{"compound": "SrAl₂S₄ (strontium thioaluminate)", "space_group": "I422", "method": "PBEsol", "unit cell volume [Å³]": 318.8, "number of formula units Z": 2, "volume per atom [Å³]": 22.77}
{"compound": "Y₂Zr₂O₇ (yttrium zirconate)", "space_group": "C2/m", "method": "r2SCAN", "volume of the unit cell (Z = 2) [Å³]": 359.2, "volume per atom [Å³]": 16.33}